{"compound": "hexagonal YSc2Ti3B12", "space_group": "P6mm, No. 183", "method": "phonons alone in r²SCAN, at 300 K", "electron MFP at 300 K (r²SCAN, incl. SOC correction if any) [nm]": 13.3, "resistivity due to phonon scattering at 300 K, calculated with the r2SCAN functional and any correction for spin-orbit interaction [μΩ·cm]": 11.87}